{"compound": "B2 AuMg", "space_group": "Pm-3m", "method": "DFT (r2SCAN)", "ΔE_hull [meV per atom]": 0.0, "crystal binding energy relative to isolated atoms [eV/atom]": 3.18, "density of states at the Fermi level [per eV per atom]": 0.27, "unrenormalised electronic heat capacity coefficient [mJ/(mol K²)]": 1.26, "mass density [g/cc]": 10.49, "formation energy with SOC [eV/atom]": -0.618}